Simulation summary

According to PBEsol, UPt2P2 (P4/nmm) has an enthalpy of formation of -0.62 eV per atom. At the HSE06 level, Ca2Ru2O7 (Fd-3m) shows an enthalpy of formation of -1.77 eV per atom. According to r²SCAN, NbIrPb (F-43m) has an enthalpy of formation of -0.30 eV per atom. According to r²SCAN, Hf2V4Ge3C3 (C2/c) has an enthalpy of formation of -0.64 eV per atom.